| Crystal | Symmetry | Theory | Cell volume [Å³] | Number of atoms in the cell |
|---|---|---|---|---|
| InSnF3 | Pnma | optB86b-vdW | 345.2 | 20 |